First-principles data

Crystal & Symmetry & experimental value & Theory & Poisson's ratio (Voigt–Reuss–Hill average) & v$_{L}$ (polycrystal) [km s⁻¹] & Shear sound speed (polycrystalline) [km s⁻¹] & Debye temperature from elastic wave velocities [K] \\
\hline
altaite (lead monotelluride) & - & Poisson's ratio = 0.27 (cubic, polycrystal, 293 K), longitudinal speed of sound = 2910 m/s (rock-salt, ultrasonic), transverse speed of sound = 1600 m/s (NaCl type), Debye temperature = 136 K (from elastic constants, ultrasonic wave velocity) & LDA & 0.248 & 3.215 & 1.861 & 192.9 \\
cubic ReO3 & Pm-3m & Poisson's ratio = 0.212 (cubic, 300 K, Hill average from single-crystal elastic constants, ultrasonic pulse), Debye temperature = 544.8 K (cubic, single crystal, 300 K, from elastic constants, from Hill average of single-crystal elastic constants, ultrasonic pulse) & GGA-PBEsol & 0.285 & 7.705 & 4.224 & 590.9 \\